Simulation summary

Within r²SCAN, the hexagonal Na3RhAu2Sn3(21-31) surface [P-62m] is found to have a surface energy of 0.67 J/m².
the C16 Zr2Ni(110) surface (spin-restricted) was studied in r²SCAN, where its surface energy equals 2.01 J/m².
Within r2SCAN+U, the orthorhombic CaFe5O7(130) surface [Cmcm] (terminated by CaO (out of CaO3), with 2 O, 2 Fe, 2 O (out of CaO3), 2 Fe, 2 O, 2 Fe, 2 O, 2 Fe, CaO3, 2 Fe, 2 O, 2 O, 2 Fe, CaO3 and 2 Fe beneath) is found to have a surface energy of 0.85 J/m².
the tetragonal BaZnBiAs(101) surface [I4/mmm] was studied in r2SCAN+rVV10 (remark: perhaps lowered by a distortion), where its surface energy equals 0.61 J/m².
Within r²SCAN, the monoclinic Hf2Ti2C3(201) surface [C2/m] is found to have a surface energy of 2.34 J/m².
Within r²SCAN, the orthorhombic Mn3Fe(102) surface [Pmmm] is found to have a surface energy of 1.87 J/m².
Within r²SCAN, the monoclinic YBiO4(010) surface [P2/c] is found to have a surface energy of 1.03 J/m².
Within r2SCAN+rVV10, the rhombohedral ZnGaAsS(01-18) surface [R3m] is found to have a surface energy of 0.75 J/m².
Within r2SCAN+rVV10, the hexagonal CsAlF4(10-11) surface [P-62m] is found to have a surface energy of 0.50 J/m².
Within r2SCAN+rVV10, the chalcopyrite MgSnP2(100) surface is found to have a surface energy of 0.97 J/m².
Within optB88-vdW, the (110) surface of Sc4ZrRh5 [P4/mmm] (4.5 Å film) (remark: doubtful: it includes the strain energy of another functional's geometry) is found to have a surface energy of 1.66 J/m².
the orthorhombic Sr5Al2As6(110) surface [Pbam] (Al-terminated, with As beneath) was studied in r2SCAN+rVV10, where its surface energy equals 0.89 J/m².
Within r²SCAN, the (0001) surface of PdGe64 [R-3m] is found to have a surface energy of 1.17 J/m².
Within r²SCAN, the cubic HfNi5(100) surface [F-43m] is found to have a surface energy of 2.41 J/m².
the monoclinic CaMg5Se6(131) surface [C2/m] (CaMg5Se5-terminated, with Se beneath) was studied in r²SCAN, where its surface energy equals 0.39 J/m².
Within r2SCAN+rVV10, the (20-1) surface of Tl3CdICl4 [C2/m] is found to have a surface energy of 0.19 J/m².